Computed values

r2SCAN+rVV10 gives Cs3RhCl7 (P4/mbm) a net magnetic moment μ of 0.0 μ_B/atom. HSE gives a randomly substituted solid solution of Mo₀.₆₃₉W₀.₃₆₁Se₂ (P6₃/mmc) a bandgap calculated with spin–orbit coupling (SOC) of 1.40 eV, a computed min. direct gap of 1.84 eV and a computed band gap bowing parameter of 0.02 eV.